Calculated properties

monoclinic Mg₂CrBr₆ (C2/m, no. 12) by r2SCAN+U+rVV10 -> nearest neighbours (Cr–Br) 2.56 Å, nearest neighbours (Mg–Br) 2.60 Å
FrH2 (C2/m) by r2SCAN+rVV10 -> nearest neighbours (H–H) 0.76 Å, nearest neighbours (Fr–H) 3.10 Å
cubic Tm₆Zn₂₃ (Fm3̄m, no. 225) by r²SCAN -> nearest neighbours (Zn–Zn) 2.54 Å, nearest neighbours (Tm–Zn) 3.04 Å
RbK2IrH6 (Fm-3m) by r²SCAN -> nearest neighbours (Ir–H) 1.67 Å, nearest neighbours (Rb–H) 2.58 Å, nearest neighbours (K–H) 3.04 Å
tetragonal HfNb₂Mo (P4/mmm, no. 123) by r²SCAN -> nearest neighbours (Nb–Mo) 2.77 Å, nearest neighbours (Hf–Nb) 3.00 Å
rhombohedral TiTa(PO₄)₃ (R3c, no. 161) by r²SCAN -> nearest neighbours (P–O) 1.51 Å, nearest neighbours (Ti–O) 1.91 Å, nearest neighbours (Ta–O) 1.94 Å
In3Ga (Imm2) by r²SCAN -> nearest neighbours (In–Ga) 2.98 Å
rhombohedral Cd₂PaVO₆ (R3, no. 146) by r²SCAN -> nearest neighbours (V–O) 2.02 Å, nearest neighbours (Pa–O) 2.17 Å, nearest neighbours (Cd–O) 2.21 Å